Computed values

rock-salt ZrC (space group Fm-3m) | DFT-PBEsol | unit-cell volume (8 atoms): 101.8 Å³
cubic SrRuO3 (space group Pm-3m) | DFT-r2SCAN | volume of the unit cell: 61.10 Å³ | number of atoms in the cell: 5 | volume per atom: 12.22 Å³